DFT results

formula, functional, result
fcc Cu (100)/double perovskite Ca3WO6 (001) interface, r2SCAN+rVV10, minimum interfacial distance 1.94 Å; interface dipole 2.14 eV
fcc Pt (100)/half-Heusler TaRuSb (100) interface, r2SCAN+rVV10, minimum interfacial distance 2.58 Å; interface dipole 1.92 eV
tetragonal SrNb4O6 (001)/trirutile MgTa2O6 (100) interface, r2SCAN+rVV10, minimum interfacial distance 1.84 Å; interface dipole -2.94 eV
P-6m2 MoP(0001) on R-3m Sb2Te3(0001), r2SCAN+rVV10, minimum interfacial distance 2.70 Å; interface dipole -0.04 eV
cubic ZnGa2O4 (100)/cubic C (100) interface, r2SCAN+rVV10, minimum interfacial distance 1.22 Å
hexagonal ZrB2 (11-20)/orthorhombic YAlO3 (001) interface, r2SCAN+rVV10, minimum interfacial distance 1.52 Å; interface dipole 0.822 eV
rhombohedral YOF (0001)/SiO2 (101) [I-42d] interface, r2SCAN+rVV10, minimum interfacial distance 1.63 Å
orthorhombic TlI (111)/SiO2 (100) [P4_12_12] interface, r2SCAN+rVV10, minimum interfacial distance 2.28 Å
fcc Ag (110)/orthorhombic Sr2Nb2O7 (010) interface, r2SCAN+rVV10, minimum interfacial distance 2.29 Å; interface dipole 0.499 eV
cubic TiC (100)/cubic CdTe (100) interface, r2SCAN+rVV10, minimum interfacial distance 2.39 Å; interface dipole -0.41 eV
trigonal PtSe2 (0001)/half-Heusler YPtSb (110) interface, r2SCAN+rVV10, minimum interfacial distance 2.54 Å; interface dipole 1.18 eV
tetragonal CuAl2 (101)/hexagonal MoSe2 (0001) interface, r2SCAN+rVV10, minimum interfacial distance 2.55 Å; interface dipole 0.154 eV
I4/mmm VNi3(112) on P63/mmc WSe2(0001), r2SCAN+rVV10, minimum interfacial distance 2.34 Å; interface dipole 0.786 eV
"cubic Ir (111)/rock-salt LiF (100) interface, fit 2", r2SCAN+rVV10, minimum interfacial distance 3.03 Å; interface dipole 0.941 eV
cubic PtSn2 (110)/perovskite GdGaO3 (001) interface, r2SCAN+rVV10, minimum interfacial distance 2.16 Å; interface dipole 0.58 eV
"orthorhombic TaVO5 (010)/cubic Si (111) interface, fit 2", r2SCAN+rVV10, minimum interfacial distance 1.67 Å
hexagonal NbN (10-10)/tetragonal SnF4 (001) interface, r2SCAN+rVV10, minimum interfacial distance 2.53 Å; interface dipole -1.37 eV
I41md NbP(001) on F-43m LiZnN(110), r2SCAN+rVV10, minimum interfacial distance 1.97 Å
trigonal SiO2 (10-10)/hexagonal CuAlO2 (11-20) interface, r2SCAN+rVV10, minimum interfacial distance 1.69 Å
hexagonal La (0001)/trigonal Si3N4 (10-10) interface, r2SCAN+rVV10, minimum interfacial distance 2.25 Å; interface dipole -0.43 eV
cubic Si (111)/rhombohedral NaNO3 (0001) interface, r2SCAN+rVV10, minimum interfacial distance 1.60 Å
orthorhombic LaRh (010)/rhombohedral Ba2BiSbO6 (11-20) interface, r2SCAN+rVV10, minimum interfacial distance 2.12 Å; interface dipole -0.90 eV
cubic YB6 (110)/rock-salt LiF (100) interface, r2SCAN+rVV10, minimum interfacial distance 2.34 Å; interface dipole 1.17 eV
C15 NdPt2 (111)/trigonal ZrSe2 (0001) interface, r2SCAN+rVV10, minimum interfacial distance 2.47 Å; interface dipole -2.34 eV
Cmcm NiB(010) on P42/mnm GeO2(100), r2SCAN+rVV10, minimum interfacial distance 1.38 Å; interface dipole -0.60 eV
WC-type MoP (10-10)/tetragonal XeIF7 (001) interface, r2SCAN+rVV10, minimum interfacial distance 3.16 Å; interface dipole -0.78 eV
bcc V (100)/orthorhombic RuSb2 (101) interface, r2SCAN+rVV10, minimum interfacial distance 2.33 Å; interface dipole -0.965 eV
"cubic V3Si (100)/orthorhombic Ba5Sb4 (001) interface, fit 2", r2SCAN+rVV10, minimum interfacial distance 2.63 Å; interface dipole 1.96 eV
Pm-3m TmMg(100) on P63/mmc MoS2(0001), r2SCAN+rVV10, minimum interfacial distance 2.59 Å; interface dipole -1.70 eV
TaN (10-11) [P-62m]/orthorhombic CaZrO3 (100) interface, r2SCAN+rVV10, minimum interfacial distance 1.92 Å; interface dipole 0.842 eV
P63/mmc Hf(0001) on Pm-3m SrTiO3(100), r2SCAN+rVV10, minimum interfacial distance 2.14 Å; interface dipole 0.652 eV
tetragonal WSi2 (001)/orthorhombic BaSiO3 (001) interface, r2SCAN+rVV10, minimum interfacial distance 1.71 Å; interface dipole 2.70 eV